Computed values

| Formula | Symmetry | Case | Method | Remark | Result |
|---|---|---|---|---|---|
| CdC2H3PO3·H2O | Pmn2_1 | electrons | r2SCAN+SOC | - | highest power factor over relaxation time (300 K) 14 ×10¹⁰ W/(m K² s); highest power factor over relaxation time (600 K) 27 ×10¹⁰ W/(m K² s); highest power factor over relaxation time (900 K) 40 ×10¹⁰ W/(m K² s) |
| Ba2Sr2Bi2S | I4/mmm | electrons | r2SCAN+SOC | The undoped crystal's own electrons and holes change the coefficient by 10 μV/K or more up to 10¹⁸ per cm³ at 600 K and up to 10¹⁹ at 900 K, and the second set's often at heavier doping and lower temperature too. Those values hang on the gap, and on giving electrons and holes the same relaxation time. r2SCAN usually makes a gap too narrow | highest power factor over relaxation time (with a coefficient of at least 100 microvolt per K, 600 K) 6.9 ×10¹⁰ W/(m K² s); highest power factor over relaxation time (with a coefficient of at least 100 microvolt per K, 900 K) 15 ×10¹⁰ W/(m K² s) |
| HfTi2Pd4As4 | Pm | holes | r2SCAN+SOC | The undoped crystal's own electrons and holes change the coefficient by 10 μV/K or more up to 10²⁰ per cm³ at 300 K, up to 10²¹ at 600 K and up to 10²¹ at 900 K, and the second set's often at heavier doping and lower temperature too. Those values, of which some even have their sign reversed, hang on the overlap, and on giving electrons and holes the same relaxation time. r2SCAN can close a real gap. HSE06 gives these bands no gap | highest power factor over relaxation time (300 K) 4.5 ×10¹⁰ W/(m K² s); highest power factor over relaxation time (600 K) 7.5 ×10¹⁰ W/(m K² s); highest power factor over relaxation time (900 K) 9.3 ×10¹⁰ W/(m K² s) |
| Sr2MgBi2 | Cmc2_1 | electrons | r2SCAN+SOC | The undoped crystal's own electrons and holes change the coefficient by 10 μV/K or more up to 10¹⁸ per cm³ at 600 K and up to 10¹⁹ at 900 K, and the second set's often at heavier doping and lower temperature too. Those values hang on the gap, and on giving electrons and holes the same relaxation time. r2SCAN usually makes a gap too narrow. HSE06 gives these bands a gap of 0.47 eV | highest power factor over relaxation time (with a coefficient of at least 100 microvolt per K, 900 K) 20 ×10¹⁰ W/(m K² s) |